triclinic MgGaAlTe3Se [P1, triclinic], n-type carriers by r2SCAN + SOC => Seebeck coefficient at 300 K (doping 1e+18 per cm³) -378 μV/K, Seebeck coefficient at 300 K (doping 1e+19 per cm³) -191 μV/K, Seebeck coefficient at 300 K (doping 1e+20 per cm³) -75 μV/K, Seebeck coefficient at 300 K (doping 1e+21 per cm³) -35 μV/K
monoclinic Sr3As14 [P21/c, monoclinic] by r2SCAN+rVV10 => nearest neighbours (As–As) 2.38 Å, nearest neighbours (Sr–As) 3.19 Å
FrNiH [Cmcm] by DFT-HSE06 => lowest optical phonon at the zone centre (negative if imaginary) 32.29 cm⁻¹
orthorhombic CaCuNpSe3 [Cmcm, orthorhombic] by DFT-r2SCAN => computed least direct gap 0.62 eV, computed band gap with spin-orbit coupling 0.18 eV
orthorhombic Sr2MgSb2 [Cmc21, orthorhombic] by PET-MAD-S 1.6 (machine-learned potential) (remark: without LO-TO splitting) => highest zone-center phonon 254 cm⁻¹
rhombohedral ordered SrTe0.5Se0.5 [R3m, rhombohedral] by r2SCAN+rVV10 => elastic constant (C11) 67.1 GPa, elastic constant (C12) 25.9 GPa, elastic constant (C13) 22.7 GPa, elastic constant (C33) 87.1 GPa, elastic constant (C44) 24.7 GPa, elastic constant (C14) -2.9 GPa
orthorhombic KGd2CuSe4 [Cmcm, orthorhombic] by r2SCAN+rVV10 and PBEsol => electronic permittivity 8.08, ionic permittivity 7.92, refractive index 2.84, birefringence 0.303, reflectance below the gap 0.230, electronic polarisability 34.5 Å³ per formula unit
rhombohedral Hf2Zr2C3O [R-3m, rhombohedral] by DFT-r2SCAN => shear modulus 159 GPa, Young's modulus 386 GPa, Poisson ratio 0.21, density 9.75 g/cm³, hydrostatic bulk modulus 225 GPa, universal anisotropy index 0.04
GaAlNP [R3m], +1% biaxial strain in the (0001) plane by DFT-PBEsol => lowest optical phonon at the zone centre (negative if imaginary) 115.5 cm⁻¹
cubic Rb4CdNp3O12 [Im-3m, cubic] by r2SCAN+U => field gradient Vzz (Rb) 1.40 ×10²¹ V/m², field gradient's asymmetry (Rb) 0.00, quadrupole coupling size (Rb) 4.52 MHz, highest NQR line (Rb) 2.26 MHz, field gradient Vzz (Cd) 0.00 ×10²¹ V/m²
tetragonal Ti5FeSb2 [I4/mcm, tetragonal] by DFT-r2SCAN => log moment slope with log volume 1.60, hydrostatic bulk modulus 122 GPa
Cd4ZnSe2Te3 [Imm2], neutral Cd vacancy (site 4 of 4), 30-atom cell by DFT-r2SCAN => mean outward shift of the defect site's first shell of neighbours -0.191 Å, largest shift of a host atom 0.232 Å
rutile GeO2 [P42/mnm, tetragonal], As replacing Ge by PBE0 => metastable transition level above valence band (0/-1) 3.81 eV
double perovskite Sm2CoMnO6 by r2SCAN+U => effective density of valence states at 300 K 1.3e+20 per cm³, distance to the next valence band of its spin 0.00 eV, distance to the valence top of the other spin 0.03 eV
cubic CaTiF6 [Fm-3m, cubic], biaxially strained by +2% in the (001) plane by DFT-r2SCAN => energy relative to the unstrained cell 5.924 meV/atom, mean in-plane stress, positive in tension 3.079 GPa
tetragonal SrRhPF [P4/nmm, tetragonal] by DFT-r2SCAN => spin polarisation of current 23 %
tetragonal NbP2S8 [P-4n2, tetragonal], T/K = 300 by DFT-r2SCAN => median free path (heat carriers) 47 nm, median speed (heat carriers) 1.5 km/s, median lifetime (heat carriers) 24 ps
orthorhombic C2H3ClCuN [Pnma, orthorhombic] by r2SCAN+rVV10 => electron effective mass 1.40 electron masses
cubic MoZn6 [Fm-3m, cubic] by vdW-DF-cx => density of states within about 0.2 eV of the Fermi level 0.718 states/eV per atom, shear modulus (Hill average) 51.47 GPa, Young's modulus (Hill average) 134.1 GPa, elastic constant C11 150.5 GPa, elastic constant C12 94.41 GPa, elastic constant C44 77.26 GPa
triclinic C20H10ClN5OS [P-1, triclinic] by r2SCAN+rVV10 => computed band gap 2.51 eV
hexagonal ordered Ba0.5Ca0.5As [P-62m, hexagonal], free holes by r2SCAN + SOC (remark: The undoped crystal's own electrons and holes change the coefficient by 10 μV/K or more up to 10¹⁹ per cm³ at 300 K, up to 10²⁰ at 600 K and up to 10²⁰ at 900 K, and the second set's often at heavier doping and lower temperature too. Those values, of which some even have their sign reversed, hang on the gap, and on giving electrons and holes the same relaxation time. r2SCAN usually makes a gap too narrow. HSE06 gives these bands a gap of 0.46 eV) => highest power factor over relaxation time (300 K) 4.4 ×10¹⁰ W/(m K² s), highest power factor over relaxation time (600 K) 13 ×10¹⁰ W/(m K² s), highest power factor over relaxation time (900 K) 16 ×10¹⁰ W/(m K² s)
YAgMgTe3 [P21/m], holes by HSE06 + SOC => highest power factor over relaxation time (with a coefficient of at least 100 microvolt per K, 300 K) 3.1 ×10¹⁰ W/(m K² s)
Sn4S2SeTe [R3m] by DFT-HSE06 (remark: doubtful: it includes the strain energy of another functional's geometry) => formation energy -0.32 eV per atom
orthorhombic ScHf (001) [Pmma, orthorhombic] by DFT-r2SCAN => work function 3.35 eV
amorphous Zr51B20Si15P14 by DFT-r2SCAN (remark: a learned potential made the glass; this method failed its lab check) => total thermal conductivity (100 K) 1.44 W/(m K), total thermal conductivity (150 K) 2.04 W/(m K), total thermal conductivity (200 K) 2.62 W/(m K), total thermal conductivity (250 K) 3.18 W/(m K), total thermal conductivity (400 K) 4.86 W/(m K), total thermal conductivity (500 K) 5.99 W/(m K)
monoclinic Sr3Ga2 [C2/c, monoclinic] by DFT-r2SCAN (remark: metallic, and in good metals electrons carry most of the heat) => bulk over shear modulus 2.12, longitudinal sound speed 3.30 km/s, transverse sound speed 1.77 km/s, mean sound speed 1.98 km/s, Debye temperature 185 K, minimum lattice thermal conductivity 0.37 W/(m K)
cubic AgAl5Te8 [F-43m, cubic] by r2SCAN+rVV10 => gap slope with pressure 53.0 meV/GPa, computed gap slope with log volume -2.98 eV, computed least direct gap slope with log volume -3.57 eV, hydrostatic bulk modulus 56.2 GPa
BaHfS3 [Pnma], electrons by r2SCAN + SOC => highest power factor over relaxation time (300 K) 17 ×10¹⁰ W/(m K² s), highest power factor over relaxation time (600 K) 45 ×10¹⁰ W/(m K² s), highest power factor over relaxation time (900 K) 72 ×10¹⁰ W/(m K² s)
monoclinic Tl2Co3F8 [C2/m, monoclinic] by r2SCAN+U+rVV10 => other spins edge below the valence band top 0.65 eV, other spins edge above the conduction band bottom 0.15 eV
rhombohedral CuTaF6 [R-3, rhombohedral] by DFT-r2SCAN => bulk modulus 16 GPa
orthorhombic Cs2PbO3 [Cmcm, orthorhombic], free holes by HSE06 + SOC => Seebeck coefficient at 600 K (doping 1e+18 per cm³) 705 μV/K, Seebeck coefficient at 600 K (doping 1e+19 per cm³) 506 μV/K, Seebeck coefficient at 600 K (doping 1e+20 per cm³) 307 μV/K
cubic Co3NiN [Pm-3m, cubic] by DFT-r2SCAN => absorption of a small sphere in water (400 to 700 nm) 16 μm²/μm³, absorption of a small sphere in water (700 to 1350 nm) 5.5 μm²/μm³